With HSE12, we obtain for the (100) surface of Sr2CuGaO3S (P4/nmm) (7.7 Å film) (remark: doubtful: it includes the strain energy of another functional's geometry) a surface energy per unit area of 0.92 J/m2.
Calculations on the (210) surface of MgCd4S5 (I-4) with DFT-r2SCAN yield a surface energy per unit area of 0.51 J/m2.
With r2SCAN+rVV10, we obtain for the (110) surface of antifluorite Mg2Sn (Fm-3m) a surface energy per unit area of 0.77 J/m2.
With DFT-r2SCAN, we obtain for the tetragonal Ba2Nd2Cu2Ti2O11(104) surface (P4/mmm, No. 123) (remark: perhaps lowered by a distortion) a surface energy per unit area of 1.24 J/m2.
Calculations on the monoclinic NbO2F(31-1) surface (Cc, No. 9) with DFT-r2SCAN yield a surface energy per unit area of 0.81 J/m2.
With DFT-r2SCAN, we obtain for the (20-1) surface of AgAlF5 (C2/c) (remark: may be polar) a surface energy per unit area of 0.64 J/m2.
With r2SCAN+rVV10, we obtain for the (110) surface of In4As3Te (I-42m) a surface energy per unit area of 0.41 J/m2.
With SevenNet-0 (machine-learned potential), we obtain for the (10-10) surface of delafossite CuGaO2 (R-3m) (4.3 Å film) a surface energy per unit area of 1.49 J/m2.